Computed values

formula, space group, theory, result
Sr₄Cu₂O₇, P2₁/c, DFT (r2SCAN), field gradient Vzz (Cu) -11.2 ×10²¹ V/m²; field gradient's asymmetry (Cu) 0.10; quadrupole coupling size (Cu) 59.8 MHz; highest NQR line (Cu) 30.0 MHz
K2UBr5, Pnma, r2SCAN+U, field gradient Vzz (K) 0.72 ×10²¹ V/m²; field gradient's asymmetry (K) 0.87; quadrupole coupling size (K) 1.05 MHz; highest NQR line (K) 0.587 MHz
LaMn₆Al₆, Imm2, DFT (r2SCAN), field gradient Vzz (La) -5.33 ×10²¹ V/m²; field gradient's asymmetry (La) 0.98; quadrupole coupling size (La) 26.6 MHz; highest NQR line (La) 5.10 MHz
Rb₂NaYbBr₆, Fm3̄m, r2SCAN+rVV10, field gradient Vzz (Rb) -0.112 ×10²¹ V/m²; field gradient's asymmetry (Rb) 0.00; quadrupole coupling size (Rb) 0.361 MHz; highest NQR line (Rb) 0.181 MHz; field gradient Vzz (Na) 0.015 ×10²¹ V/m²; field gradient's asymmetry (Na) 0.00
RbCu₂Sc₃Te₆, C2/m, r2SCAN+rVV10, field gradient Vzz (Rb) -2.92 ×10²¹ V/m²; field gradient's asymmetry (Rb) 0.86; quadrupole coupling size (Rb) 9.41 MHz; highest NQR line (Rb) 5.26 MHz; field gradient Vzz (Cu) 1.39 ×10²¹ V/m²; field gradient's asymmetry (Cu) 0.58
MnPt₉Cu₂, P4/mmm, DFT (r2SCAN), field gradient Vzz (Mn) -0.38 ×10²¹ V/m²; field gradient's asymmetry (Mn) 0.00; quadrupole coupling size (Mn) 3.04 MHz; highest NQR line (Mn) 0.913 MHz
Ba₂SeS₆, P1̄, r2SCAN+rVV10, field gradient Vzz (Se) 62.2 ×10²¹ V/m²; field gradient's asymmetry (Se) 0.18
Y₅Co₂B₆, R3̄m, DFT (r2SCAN), field gradient Vzz (Co) -1.12 ×10²¹ V/m²; field gradient's asymmetry (Co) 0.00; quadrupole coupling size (Co) 11.3 MHz; highest NQR line (Co) 2.43 MHz; field gradient Vzz (B) 0.50 ×10²¹ V/m²; field gradient's asymmetry (B) 0.19
La₃Rh₂Ga₃, P6̄2m, DFT (r2SCAN), field gradient Vzz (Ga) -8.62 ×10²¹ V/m²; field gradient's asymmetry (Ga) 0.18; quadrupole coupling size (Ga) 35.6 MHz; highest NQR line (Ga) 17.9 MHz
TlAgBiBr₅, C2/c, r2SCAN+rVV10, field gradient Vzz (Tl) 9.97 ×10²¹ V/m²; field gradient's asymmetry (Tl) 0.92; field gradient Vzz (Ag) -5.02 ×10²¹ V/m²; field gradient's asymmetry (Ag) 0.42; field gradient Vzz (Bi) 14.3 ×10²¹ V/m²; field gradient's asymmetry (Bi) 0.93
Nb3SnH2, Ama2, DFT (r2SCAN), field gradient Vzz (Sn) 1.68 ×10²¹ V/m²; field gradient's asymmetry (Sn) 0.16
Pd₃Cu₃B, Fd3̄m, DFT (r2SCAN), field gradient Vzz (Pd) -2.15 ×10²¹ V/m²; field gradient's asymmetry (Pd) 0.44; quadrupole coupling size (Pd) 34.3 MHz; highest NQR line (Pd) 9.94 MHz; field gradient Vzz (B) 0.12 ×10²¹ V/m²; field gradient's asymmetry (B) 0.00
TlHg₃Cl₇, C2/m, r2SCAN+rVV10, field gradient Vzz (Tl) -14.1 ×10²¹ V/m²; field gradient's asymmetry (Tl) 0.39
Cs₂BeHfS₄, Fddd, r2SCAN+rVV10, field gradient Vzz (S) 5.03 ×10²¹ V/m²; field gradient's asymmetry (S) 0.40; quadrupole coupling size (S) 8.45 MHz; highest NQR line (S) 4.33 MHz
HfZrCSe, P6₃mc, DFT (r2SCAN), field gradient Vzz (Hf) 5.60 ×10²¹ V/m²; field gradient's asymmetry (Hf) 0.00; quadrupole coupling size (Hf) 456 MHz; highest NQR line (Hf) 97.8 MHz; field gradient Vzz (Zr) 1.69 ×10²¹ V/m²; field gradient's asymmetry (Zr) 0.00
Ti₅Nb₂Pt, I4/mmm, DFT (r2SCAN), field gradient Vzz (Nb) 6.39 ×10²¹ V/m²; field gradient's asymmetry (Nb) 0.05; quadrupole coupling size (Nb) 49.5 MHz; highest NQR line (Nb) 8.24 MHz
CsCuPuSe₃, Cmcm, r2SCAN+rVV10, field gradient Vzz (Cs) 5.92 ×10²¹ V/m²; field gradient's asymmetry (Cs) 0.70; quadrupole coupling size (Cs) 0.491 MHz; highest NQR line (Cs) 0.100 MHz; field gradient Vzz (Cu) 0.184 ×10²¹ V/m²; field gradient's asymmetry (Cu) 0.48
MgV6O5F19, P1, r2SCAN+U+rVV10, field gradient Vzz (Mg) 0.73 ×10²¹ V/m²; field gradient's asymmetry (Mg) 0.58; quadrupole coupling size (Mg) 3.51 MHz; highest NQR line (Mg) 0.997 MHz
La5Ir2Sn2, Cmce, DFT (r2SCAN), field gradient Vzz (Sn) 27.1 ×10²¹ V/m²; field gradient's asymmetry (Sn) 0.19
Cr2Se3, R-3c, DFT (r2SCAN), field gradient Vzz (Cr) 0.26 ×10²¹ V/m²; field gradient's asymmetry (Cr) 0.00; quadrupole coupling size (Cr) 0.938 MHz; highest NQR line (Cr) 0.469 MHz; field gradient Vzz (Se) -9.10 ×10²¹ V/m²; field gradient's asymmetry (Se) 0.08
Ba₂P₂Se₆, R3̄, r2SCAN+rVV10, field gradient Vzz (Se) 43.5 ×10²¹ V/m²; field gradient's asymmetry (Se) 0.09
CsRbSiTeSeS, C2/m, r2SCAN+rVV10, field gradient Vzz (Se) 29.7 ×10²¹ V/m²; field gradient's asymmetry (Se) 0.15; field gradient Vzz (S) -12.6 ×10²¹ V/m²; field gradient's asymmetry (S) 0.54; quadrupole coupling size (S) 21.2 MHz; highest NQR line (S) 11.1 MHz
Th(SO₄)(TeO₃), P2₁/c, DFT (r2SCAN), field gradient Vzz (S) 0.69 ×10²¹ V/m²; field gradient's asymmetry (S) 0.89; quadrupole coupling size (S) 1.15 MHz; highest NQR line (S) 0.648 MHz
La₂Pd₄GaSi₃, P4̄m2, DFT (r2SCAN), field gradient Vzz (La) 4.87 ×10²¹ V/m²; field gradient's asymmetry (La) 0.27; quadrupole coupling size (La) 24.3 MHz; highest NQR line (La) 5.16 MHz; field gradient Vzz (Ga) -5.25 ×10²¹ V/m²; field gradient's asymmetry (Ga) 0.00
YInSn2, I4/mmm, DFT (r2SCAN), field gradient Vzz (Sn) -11.2 ×10²¹ V/m²; field gradient's asymmetry (Sn) 0.00
Ti3Ni4Bi2Sb2, I-42m, DFT (r2SCAN), field gradient Vzz (Ni) -3.57 ×10²¹ V/m²; field gradient's asymmetry (Ni) 0.37; quadrupole coupling size (Ni) 14.0 MHz; highest NQR line (Ni) 7.14 MHz; field gradient Vzz (Bi) 22.6 ×10²¹ V/m²; field gradient's asymmetry (Bi) 0.06
AgBiCu₂F₈, I422, r2SCAN+U, field gradient Vzz (Ag) 2.56 ×10²¹ V/m²; field gradient's asymmetry (Ag) 0.00; field gradient Vzz (Bi) 0.41 ×10²¹ V/m²; field gradient's asymmetry (Bi) 0.00; quadrupole coupling size (Bi) 4.19 MHz; highest NQR line (Bi) 0.698 MHz
La₂Zn₆Ga₃, P6̄2m, DFT (r2SCAN), field gradient Vzz (La) -2.38 ×10²¹ V/m²; field gradient's asymmetry (La) 0.00; quadrupole coupling size (La) 11.9 MHz; highest NQR line (La) 2.54 MHz; field gradient Vzz (Ga) -2.15 ×10²¹ V/m²; field gradient's asymmetry (Ga) 0.64
Zr₄FeZn, P4/mcc, DFT (r2SCAN), field gradient Vzz (Zr) 6.68 ×10²¹ V/m²; field gradient's asymmetry (Zr) 0.76; quadrupole coupling size (Zr) 28.4 MHz; highest NQR line (Zr) 7.82 MHz; field gradient Vzz (Fe) -3.20 ×10²¹ V/m²; field gradient's asymmetry (Fe) 0.00
Na₂SnHBr₅, Cmc2₁, r2SCAN+rVV10, field gradient Vzz (Sn) -8.28 ×10²¹ V/m²; field gradient's asymmetry (Sn) 0.01; field gradient Vzz (H) 1.72 ×10²¹ V/m²; field gradient's asymmetry (H) 0.04; quadrupole coupling size (H) 0.119 MHz; highest NQR line (H) 0.090 MHz
BaYPt, P4/nmm, DFT (r2SCAN), field gradient Vzz (Ba) -2.83 ×10²¹ V/m²; field gradient's asymmetry (Ba) 0.00; quadrupole coupling size (Ba) 16.1 MHz; highest NQR line (Ba) 8.07 MHz; field gradient Vzz (Y) 4.80 ×10²¹ V/m²; field gradient's asymmetry (Y) 0.00
SrRuIrGe₂, I4̄m2, DFT (r2SCAN), field gradient Vzz (Sr) -7.46 ×10²¹ V/m²; field gradient's asymmetry (Sr) 0.00; quadrupole coupling size (Sr) 55.0 MHz; highest NQR line (Sr) 9.17 MHz; field gradient's asymmetry (Ru) 0.00